Crystal  Symmetry  Theory  Unit cell volume (Z = 4) [Å³]  Volume per atom [Å³]
Ba2ZnP2  Ibam  PBE  577.2  28.86